Computed values

Calculations on monoclinic Ca2LaBiO6 [C2/m] with MACE-MPA-0 (machine-learned potential) yield a volume of 15.6 Å³/atom. Calculations on monoclinic Nb3TeS [P2_1/m] with r²SCAN yield a mean Bader charge (Nb) of 0.66 e, a mean Bader charge (Te) of -0.82 e and a mean Bader charge (S) of -1.16 e. With r²SCAN with HSE06 band edges, we obtain for W on the Y site in monoclinic YWN3 [P2_1/m] a unpaired electrons (charge +3) of 0.00, a unpaired electrons (charge +2) of 1 and a unpaired electrons (charge 0) of 1. With r²SCAN, we obtain for rhombohedral TlAl(BO3)2 [R-3] a quadrupole coupling size (O) of 5.09 MHz and a highest NQR line (O) of 1.51 MHz. Calculations on tetragonal RhNi3 [I4/mmm] (using the CoNi3 cell parameters) with PET-OMat-S (machine-learned potential) yield a lowest optical phonon at the zone centre (negative if imaginary) of 203.4 cm⁻¹. With r²SCAN with HSE06 band edges, we obtain for O-site Cl in delafossite AgAlO2 [R-3m] (remark: further charges may be stable) a transition level above valence band (+1/0) of 2.73 eV and a transition level below conduction band (+1/0) of 0.07 eV. Calculations on orthorhombic HfSe5(041) [Cmcm] with r²SCAN+rVV10 yield a surface energy of 0.26 J/m2. Calculations on tetragonal V2S [P4/nmm] with r²SCAN+rVV10 yield a plasma frequency of 2.25 eV, a rms Fermi velocity of 2.21 ×10⁵ m/s, a resistivity times mean free path of 23.3 ×10⁻¹⁶ Ω m², a lowest plasma frequency of 1.30 eV, a highest plasma frequency of 2.59 eV and a resistivity times mean free path along best axis of 17.6 ×10⁻¹⁶ Ω m². With r²SCAN, we obtain for orthorhombic La4CuGe3 [Pmm2] a magnetisation of 0.004 T and a spin polarisation at Fermi level of 29 %. Calculations on rock-salt NaCl with revPBE+D3 yield a longitudinal speed of sound of 4.67 km/s, a transverse speed of sound of 2.73 km/s and a Debye temperature of 317 K. As measured, NaCl (Fm-3m) has a longitudinal speed of sound of 4.51 km/s (halite), a transverse speed of sound of 2.612 km/s (rock salt, 300 K, Hill average of measured single-crystal constants, ultrasonic pulse) and a Debye temperature of 281 K (rock salt). Calculations on MoCr7 [I4/mmm] with HSE06 (remark: doubtful: a missing or small moment may come from starting with too little spin, or none) yield an energy of formation of 0.96 eV/atom. Calculations on Sb2Te5 [Fdd2] with GW (G₀W₀@PBEsol) yield a calculated smallest direct gap of 1.075 eV. With r²SCAN, we obtain for orthorhombic CuMnHfS4 [Imma] a log moment slope with log volume of 0.47 and a hydrostatic bulk modulus of 80.9 GPa. Calculations on Ag-site Cu (site 2 of 3) in hexagonal PtAg5 [P-6m2] (sublattice concentration 1/20) with r²SCAN yield a substitution energy of 0.36 eV. Calculations on monoclinic NaCuMgS2 [P2/c] with r²SCAN yield a nearest neighbours (Cu–S) of 2.13 Å, a nearest neighbours (Mg–S) of 2.49 Å and a nearest neighbours (Na–S) of 2.82 Å. Calculations on tetragonal MgRu2Ge2 [P4/mbm] with r²SCAN yield a reflectance (450 nm) of 39 %, a reflectance (550 nm) of 48 %, a reflectance (633 nm) of 47 % and a reflectance (650 nm) of 47 %. Calculations on orthorhombic Mg5TaPt6 [Cmmm] with r²SCAN yield a states at the Fermi level per eV per atom of its element (Ta 5d) of 0.91 and a states at the Fermi level per eV per atom of its element (Pt 5d) of 0.21. With r²SCAN, we obtain for CrB-type TaB(010) (B termination above Ta) a surface energy of 3.39 J/m2. With SG4, we obtain for monoclinic MgZnGa(110) [C2/m] (11.1 Å thin film) (remark: doubtful: it includes the strain energy of another functional's geometry) a surface energy of 1.10 J/m2. Calculations on monoclinic NbW2S3Te3 [Cm] with r²SCAN+D3(BJ) yield a shortest distance from S to its first shell of neighbours of 2.380 Å and a longest distance from S to its first shell of neighbours of 2.447 Å. Calculations on monoclinic Cu2Au7Al2 [C2/m] with r²SCAN yield a plasma frequency of 6.19 eV, a rms Fermi velocity of 9.23 ×10⁵ m/s, a resistivity times mean free path of 12.3 ×10⁻¹⁶ Ω m², a lowest plasma frequency of 5.50 eV, a highest plasma frequency of 6.65 eV and a resistivity times mean free path along best axis of 11.0 ×10⁻¹⁶ Ω m². Calculations on Al on the Si site in dehydroxylated pyrophyllite (Al2Si4O11) (site multiplicity 2, Wyckoff letter i, coordinates 0.41, 0.14, 0.3) with r²SCAN+rVV10 with HSE06 band edges (remark: further charges may be stable) yield a unpaired electrons (charge 0) of 1 and a unpaired electrons (charge -1) of 0.00. Calculations on tetragonal Pt2ZnIn [I4/mmm] with r²SCAN yield an energy of formation of -0.54 eV/atom. With r²SCAN, we obtain for monoclinic Y5Ir2O12 [C2/m] a largest atomic moment of 0.62 μB, a magnetisation of 0.00 T and a lead of parallel spins over the best other order of -3 meV per magnetic atom.